First-principles data

Calculations on a neutral F interstitial in Rb2OsF6 [Fm-3m] (36-atom supercell, referenced to the pure elements) with r2SCAN+D3(BJ)-ATM (remark: doubtful: it includes the strain energy of another functional's geometry) yield a formation energy of -2.53 eV.
Calculations on a cubic MgCu2(111)/trigonal CaMg2As2(0001) stack with r2SCAN+rVV10 yield a shortest distance across of 2.52 Å and an interface dipole of 1.64 eV.
With r2SCAN, we obtain for ordered Co3Al2.5Ga1.5 [Pm] (ordered, space group Pm, 42% unlike pairs) a density of states within about 0.4 eV of the Fermi level of 0.661 states/eV per atom and an energy relative to the Pm order with 75% unlike pairs of 3.466 meV/atom.
With r2SCAN, we obtain for NpS2 [Fm-3m] an effective density of valence states at 300 K of 6.9e+20 per cm³, a distance to the next valence band of its spin of 0.00 eV and a distance to the valence top of the other spin of 0.14 eV.
With r2SCAN, we obtain for FeCoSi [Pnma] a net magnetic moment of 1.14 μB/atom.
Calculations on CsRbMgPb [Ama2] with r2SCAN shifted to the HSE06 gap yield a refractive index at 589 nm (along a) of 2.91, a refractive index at 589 nm (along b) of 2.45 and a refractive index at 589 nm (along c) of 2.00.
Calculations on I-4 Cu2ZnSnS4(100) on Fm-3m BaO(100) with r2SCAN+rVV10 yield a work of separation of 0.64 J/m², a shortest distance across of 1.71 Å and an interface dipole of 2.02 eV.
Calculations on AuZn5 [P-62m] ((0001)-plane biaxial strain: -1.5%) with r2SCAN yield a strain normal to the (0001) plane of 1.602 %.
With r2SCAN, we obtain for CsY(BH4)4 [I41/a] an electron density of states mass of 4.6 m_e, an effective density of conduction states at 300 K of 2.5e+20 per cm³, a distance to the next conduction band of 0.00 eV, a hole mass of 11 m_e, a hole density of states mass of 13 m_e and an effective density of valence states at 300 K of 1.2e+21 per cm³.
With r2SCAN with spin–orbit coupling, we obtain for YSI [Pmmn] a valence spin splitting of 0.00 meV, a valence spin splitting coefficient α of 0.00 eV Å, a conduction spin splitting of 0.00 meV and a conduction spin splitting coefficient α of 0.00 eV Å.
Calculations on Y2ZnGeO6 [R3] with SevenNet-0 (machine-learned potential) yield a shear modulus (Hill average) of 52.03 GPa, a Young's modulus (Hill average) of 135.6 GPa, an elastic constant C11 of 254.7 GPa, an elastic constant C12 of 137.4 GPa, an elastic constant C13 of 67.27 GPa and an elastic constant C33 of 110.8 GPa.
Calculations on LaTaON2 [Pmc21] with r2SCAN yield a gap slope with pressure of -44.0 meV/GPa, a theoretical gap slope with log volume of 7.46 eV, a theoretical least direct gap slope with log volume of 8.69 eV and a hydrostatic bulk modulus of 170 GPa.